Calculated properties

According to PET-OMAD-S (machine-learned potential), CaSnC4N4S4 (space group #5) has a unit cell volume (Z = 2) of 477.6 Å³.
According to r2SCAN+rVV10, PtSe2 (platinum diselenide) (space group #14) has a unit cell volume (Z = 2) of 134.9 Å³.
According to r2SCAN meta-GGA, Mo2Si (space group P-31m) has a unit cell volume (9 atoms) of 158.3 Å³.
According to PET-OMat-S (machine-learned potential), Si2CN4 (space group Aea2) has a unit cell volume of 379.0 Å³, a number of formula units Z of 4 and a volume per atom of 13.54 Å³.
According to DFT (PBEsol), K2NaNbSe4 (space group #121) has a cell volume V of 461.9 Å³ and a number of atoms in the cell of 16.
According to MACE-MPA-0 (machine-learned potential), Mg2Sc2Pd5Pt7 (space group #121) has a unit-cell volume (32 atoms) of 511.9 Å³.
According to MACE-MPA-0 (machine-learned potential), SrRhCuGe2 (space group I-4m2) has a unit cell volume (Z = 2) of 192.6 Å³.
At the HSEsol level, VAu2 (space group #63) shows a unit-cell volume of 196.8 Å³ and a number of formula units Z of 4.
According to r2SCAN meta-GGA, BaAg2Hg2O4 (space group #125) has a unit cell volume (18 atoms) of 329.9 Å³ and a volume per atom of 18.33 Å³.
According to r2SCAN meta-GGA, SrPd2Sn2 (space group #129) has a cell volume of 232.8 Å³ and a number of formula units Z of 2.
At the r2SCAN meta-GGA level, NaLi2NpS4 (space group #119) shows a volume of the unit cell (16 atoms) of 318.6 Å³.
At the MS1 level, WIn2PO8 (space group #65) shows a unit-cell volume of 266.9 Å³, a number of formula units Z of 2 and a volume per atom of 11.12 Å³.
According to DFT (PBEsol), ZrSiO4 (zirconium silicate) (space group #216) has a unit cell volume of 560.7 Å³ and a number of atoms in the cell of 24.
According to DFT (PBEsol), YSc3C2S2 (space group #156) has a unit cell volume (Z = 1) of 126.3 Å³ and a volume per atom of 15.78 Å³.
At the PET-OMat-S (machine-learned potential) level, NaCl-type magnesium selenide shows a cell volume (Z = 4) of 167.0 Å³.
According to optB88-vdW, Sb4SeSTe4 (space group #6) has a unit cell volume of 325.6 Å³ and a number of formula units Z of 1.
According to PW91, chalcopyrite silver aluminum selenide (space group #122) has a cell volume of 410.3 Å³, a number of formula units Z of 4 and a volume per atom of 25.64 Å³.
At the DFT (PBEsol) level, lacunar spinel Nb4GaS8 shows a volume of the conventional unit cell of 974.4 Å³ and a number of atoms in the cell of 52.
According to r2SCAN meta-GGA, LaNiSiN (space group #129) has a unit cell volume of 121.9 Å³ and a number of formula units Z of 2.
According to DFT-LDA, B2 RuAl (space group Pm-3m) has a unit cell volume (Z = 1) of 25.85 Å³.
At the optB86b-vdW level, SrCuP (space group #187) shows a volume of the conventional unit cell of 61.93 Å³ and a number of atoms in the cell of 3.
At the vdW-DF-C09 level, Cd6SSe4Te (space group #156) shows a cell volume V (Z = 1) of 339.9 Å³.
According to DFT-LDA, YTlGeBr6 (space group #149) has a unit cell volume of 289.2 Å³, a number of formula units Z of 1 and a volume per atom of 32.13 Å³.
According to PET-OMAD-S (machine-learned potential), Na2Cd3Se4 (space group #215) has a unit cell volume of 249.9 Å³, a number of formula units Z of 1 and a volume per atom of 27.76 Å³.
According to revTPSS, Ge7C (space group #156) has a cell volume (Z = 1) of 163.2 Å³.
According to r2SCAN meta-GGA, CeNiZn4 (space group P-6m2) has a cell volume of 98.70 Å³ and a number of atoms in the cell of 6.
According to SevenNet-0 (machine-learned potential), Ag7Cd (space group #225) has a cell volume of 588.7 Å³, a number of formula units Z of 4 and a volume per atom of 18.40 Å³.
According to mBEEF, Nb6RhAu (space group Pm-3) has a cell volume V (Z = 1) of 135.8 Å³.
At the r2SCAN meta-GGA level, Ca4SnBi4 (space group #156) shows a volume of the conventional unit cell (72 atoms) of 2450 Å³ and a volume per atom of 34.03 Å³.
At the PET-OMat-S (machine-learned potential) level, Fe4O3F5 (space group #63) (remark: not the ground state; doubtful: it relaxed to a cell whose proportions differ from the given one's by over 8%) shows a unit cell volume (48 atoms) of 566.8 Å³ and a volume per atom of 11.81 Å³.
At the DFT (PBE) level, Nb2Si (space group #225) shows a cell volume (Z = 4) of 221.9 Å³ and a volume per atom of 18.49 Å³.
At the r2SCAN+D3(BJ) level, NbMo3S4Se2Te2 (space group #156) shows a cell volume V (Z = 1) of 246.4 Å³.